Computed values

r²SCAN run on PdPt9Sn2 (space group No. 123) finished: unit cell volume (12 atoms) = 191.0 Å³, volume per atom = 15.92 Å³
PBEsol run on ordered CoGe0.5Si0.5 (space group No. 4) finished: cell volume (8 atoms) = 89.85 Å³
r2SCAN+D3 run on gold monoselenide (space group No. 12) finished: cell volume (Z = 4) = 188.5 Å³, volume per atom = 23.56 Å³
r²SCAN run on Mg3FeB8 (space group No. 65) (remark: doubtful) finished: unit cell volume (Z = 2) = 217.3 Å³
PET-OMat-S (machine-learned potential) run on Pt5Ni3Ge2Si6 (space group Pm) finished: volume of the conventional unit cell = 233.4 Å³, number of atoms in the cell = 16
PBE run on RbRhO2 (space group P63/mmc) finished: unit cell volume = 111.1 Å³, number of formula units Z = 2
r2SCAN+U run on MgFeO2 (space group No. 12) finished: cell volume (16 atoms) = 157.4 Å³
PBEsol run on LiAgF2 (space group No. 123) finished: conventional cell volume (4 atoms) = 52.06 Å³, volume per atom = 13.01 Å³
PBEsol run on PbSiGe2 (space group No. 160) finished: cell volume V (hexagonal axes, Z = 3) = 312.5 Å³, volume per atom = 26.04 Å³
r²SCAN run on Pt4Cu5 (space group I4/mmm) finished: conventional cell volume (18 atoms) = 238.5 Å³
r2SCAN+rVV10 run on niobium pentachloride (space group No. 12) finished: unit cell volume = 630.0 Å³, number of formula units Z = 4
r²SCAN run on potassium hexafluorobromate (space group No. 166) finished: cell volume (hexagonal axes) = 357.3 Å³, number of formula units Z = 3, volume per atom = 14.89 Å³
LDA run on nickel ditelluride (space group No. 205) finished: conventional cell volume = 250.8 Å³, number of formula units Z = 4
r2SCAN+D4 run on C2N4O4Se3 (space group No. 15) finished: unit cell volume (Z = 4) = 832.6 Å³
PBEsol run on Hf5C4O (space group Immm) finished: cell volume V = 242.9 Å³, number of atoms in the cell = 20, volume per atom = 12.14 Å³
PET-OMat-S (machine-learned potential) run on bismuth (space group No. 194) finished: unit-cell volume (2 atoms) = 62.08 Å³
PBEsol run on Nb2CoRh5 (space group No. 139) finished: unit cell volume (Z = 2) = 221.3 Å³, volume per atom = 13.83 Å³
SevenNet-0 (machine-learned potential) run on TaAsS (space group No. 14) (remark: doubtful: it relaxed to a cell whose proportions differ from the given one's by over 8%) finished: unit cell volume (12 atoms) = 213.3 Å³, volume per atom = 17.78 Å³
PBEsol run on HfZrAl2N4 (space group No. 160) finished: unit-cell volume (hexagonal axes) = 241.9 Å³, number of atoms in the cell = 24
r2SCAN+U run on BaLaCoTaO6 (space group No. 8) finished: cell volume (Z = 2) = 265.2 Å³, volume per atom = 13.26 Å³
GFN1-xTB (tight binding) run on rhodium (space group No. 225) finished: unit cell volume (4 atoms) = 56.89 Å³
r2SCAN+rVV10 run on BiSeCl (space group Pnma) finished: volume of the unit cell = 334.7 Å³, number of atoms in the cell = 12, volume per atom = 27.89 Å³
r²SCAN run on Na4Cu4Se3S (space group No. 194) finished: conventional cell volume = 464.6 Å³, number of formula units Z = 2
LDA run on TaVC2 (space group No. 59) finished: cell volume (8 atoms) = 77.98 Å³